Calculated properties

| compound | symmetry | functional | result |
|---|---|---|---|
| Ti2Cs2O5 | C2/m | r2SCAN | volume of the conventional unit cell (Z = 2) 323.3 Å³ |
| PdTl2As2Se5 | P-1 | r2SCAN+rVV10 | volume of the conventional unit cell (20 atoms) 547.0 Å³ |
| Zn3Cu2Mg | P6/mmm | HSE06 | volume of the conventional unit cell 92.47 Å³; number of formula units Z 1 |
| WMoKCs3O8 | P3m1 | AM05 | volume of the conventional unit cell 302.5 Å³; number of formula units Z 1; volume per atom 21.61 Å³ |